Calculated properties

DFT (r2SCAN) run on Sr2NiPdB2N2 (space group P-4m2, tetragonal) finished: cell volume V = 111.7 Å³, number of formula units Z = 1
DFT (PBEsol) run on Mn2Pd4InBi intermetallic (space group C2/m, monoclinic) finished: unit cell volume = 263.3 Å³, number of formula units Z = 2